Calculated properties

According to HSE06, orthorhombic MnTa2O6 (Pbcn, #60) has a calculated minimum direct band gap of 4.14 eV and a calculated Eg (with SOC) of 4.11 eV.
According to r²SCAN, rhombohedral Ca2LaZn2Ga2 (R-3m, #166) has an average Ca Bader charge of 1.27 e, an average La Bader charge of 1.42 e, an average Zn Bader charge of -0.65 e and an average Ga Bader charge of -1.32 e.
At the r²SCAN level, double perovskite Sr2DyRuO6 shows a m*_DOS (electrons) of 1.9 m₀, a NC (300 K) of 6.7e+19 cm^-3, an energy separation to the next conduction band of the same spin of 0.35 eV, an effective mass of holes of 3.6 m₀, a DOS effective mass m*_DOS (holes) of 4.9 m₀ and an effective valence band density of states (300 K) of 2.7e+20 cm^-3.
At the r²SCAN level, tetragonal Y4Fe3Ga16 (P4/mmm, #123) shows a C11 of 154 GPa, a C12 of 54.8 GPa, a C13 of 46.3 GPa, a C33 of 165 GPa, a C44 of 52.8 GPa and a C66 of 70.9 GPa.
According to r2SCAN+U, trigonal CoPtRuO6 (P-31c, #163) has a density of states at the Fermi level of 0.48 per eV per atom.
At the r²SCAN level, MoMnGe (I4/mmm) shows a ΔEf of -0.06 eV per atom.
At the r²SCAN level, tetragonal Na2CuTaS4 (I-42m, #121) shows a ΔEf of -1.07 eV per atom.
According to r2SCAN+rVV10, monoclinic Bi3AsTe3 (P21/m, #11) has a ΔEf of -0.13 eV per atom.